{"compound": "Ca7SCl12", "space_group": "R-3", "method": "r2SCAN+rVV10", "electron effective mass [m₀]": 0.98}